DFT results

r2SCAN run on TiCrAlC in P63/mmc, chemically disordered alloy finished: average sphere-integrated spin moment magnitude per Cr atom = 1.29 μB
r2SCAN+U run on Al0.25Fe0.75BO3 in R-3c, chemically disordered alloy finished: average sphere-integrated spin moment magnitude per Fe atom = 4.04 μB
r2SCAN run on Cu2Hg0.75Co0.25GeS4 in I-42m, random alloy finished: average sphere-integrated spin moment magnitude per Co atom = 2.28 μB
r2SCAN+U run on La0.75Ca0.25VO3 in Pnma, chemically disordered alloy finished: average sphere-integrated spin moment magnitude per V atom = 1.30 μB
r2SCAN run on Ni1.5Fe0.5B in I4/mcm, random alloy finished: average sphere-integrated spin moment magnitude per Fe atom = 2.49 μB, average sphere-integrated spin moment magnitude per Ni atom = 0.20 μB